Calculated properties

Task: estimate the r2SCAN result for GaRhCo5Mo (space group Pmmm) (remark: doubtful).
Answer: average distance from Co to its 12 nearest neighbors 2.556 Å